Compound	Symmetry	Theory	Magnetic moment [μB per formula unit]
MnF₂ (manganese difluoride)	Fd-3m	r2SCAN+U	0.00